Crystal; Space group; Theory; Result
hexagonal GaSc3O; P6_3/mmc; AM05; cell volume (10 atoms) 162.4 Å³
orthorhombic MgCs2O2; Ibam; HSE06; "cell volume 469.6 Å³; number of formula units Z 4"